Simulation summary

| Crystal | Symmetry | Functional | Result |
|---|---|---|---|
| Bi2GeTe4 | I-4m2, tetragonal | r2SCAN | cell volume 470.3 Å³; number of formula units Z 2 |
| cubic Ag2O | - | LDA | cell volume 101.2 Å³; number of atoms in the cell 6; volume per atom 16.87 Å³ |
| CsSrDyCl6 | P312, trigonal | r²SCAN+rVV10 | cell volume 328.4 Å³; number of formula units Z 1 |
| ZnHgS2 | P21/m, monoclinic | r²SCAN+rVV10 | cell volume (8 atoms) 185.6 Å³ |
| Sn3PbSSeTe2 | I4mm | PBEsol | cell volume (32 atoms) 921.0 Å³; volume per atom 28.78 Å³ |
| BaMnNiF7 | C2, monoclinic | PBE+U | cell volume 548.4 Å³; number of formula units Z 4 |
| Fe4Pd2PtNi | C2/m, monoclinic | PBE | cell volume 212.2 Å³; number of formula units Z 2 |
| GaVO4 | P2/c, monoclinic | PBEsol | cell volume 115.7 Å³; number of atoms in the cell 12; volume per atom 9.643 Å³ |
| AgRh(CO3)2 | P-31c, trigonal | r²SCAN+D4 | cell volume (20 atoms) 217.0 Å³ |
| c-BAs | - | MACE-MPA-0 (machine-learned potential) | cell volume 111.0 Å³; number of formula units Z 4 |
| Sr3GaTi2O9 | P-3m1, trigonal | r2SCAN | cell volume (15 atoms) 178.8 Å³ |
| ScAlSe2Te | Imm2, orthorhombic | HSE06 | cell volume (10 atoms) 255.8 Å³ |
| ZrRuSi | Pnma | r2SCAN | cell volume 193.6 Å³; number of formula units Z 4; volume per atom 16.13 Å³ |
| InCrO3 | R-3, rhombohedral | r²SCAN+U+rVV10 | cell volume (hexagonal axes) 333.6 Å³; number of formula units Z 6 |
| NaLiSe | F-43m, cubic | HSE06 | cell volume 268.1 Å³; number of formula units Z 4; volume per atom 22.34 Å³ |
| Ba2AsCl | I41/amd, tetragonal | HSEsol | cell volume (16 atoms) 563.8 Å³ |
| BAl5N6 | R3, rhombohedral | PBEsol | cell volume (hexagonal axes) 348.0 Å³; number of atoms in the cell 36; volume per atom 9.668 Å³ |
| LaCu4Sn2 | I4/mcm | HISS | cell volume (Z = 4) 514.3 Å³; volume per atom 18.37 Å³ |
| LaPtSn2 | P21/m | r2SCAN | cell volume 202.6 Å³; number of atoms in the cell 8 |
| AsGaSe2Te | Cm | PET-OMat-S+D3(BJ) (machine-learned potential) | cell volume 469.0 Å³; number of formula units Z 4 |
| Pa2MnSi5 | Amm2, orthorhombic | r2SCAN | cell volume 269.3 Å³; number of atoms in the cell 16 |
| Nd3Ga3Ge2O10S3 | P-62c, hexagonal | revPBE | cell volume (42 atoms) 681.2 Å³ |
| SrCaHfRuO6 | I-4, tetragonal | PBEsol | cell volume (20 atoms) 246.6 Å³ |
| NaLiCl2 | P4/mmm, tetragonal | PET-OMAD-S+D3(BJ) (machine-learned potential) | cell volume 73.77 Å³; number of atoms in the cell 4 |